Simulation summary

Within Meep, on r2SCAN, cubic V3Te (space group No. 223) is found to have a WGP ER (λ = 248 nm) of 22.1 dB and a wire grid polarizer transmission (248 nm) of 44 %.
triclinic WMoO6 (space group No. 2) was studied in Meep, on r2SCAN+U with the gap of HSE06, where its WGP ER (λ = 248 nm) equals 52.3 dB and its wire grid polarizer transmission (248 nm) equals 40 %.
Within Meep, on r2SCAN+U with the gap of HSE06, orthorhombic SmMnAlO5 (space group No. 55) (gap: HSE06, wavelength: 248, period: 100, width: 30, height: 150) is found to have a WGP ER (λ = 248 nm) of 17.4 dB and a wire grid polarizer transmission (248 nm) of 57 %.